Simulation summary

1. Nb2Rh2GaBi [I-42d]: r2SCAN calculated smallest direct gap 0.674 eV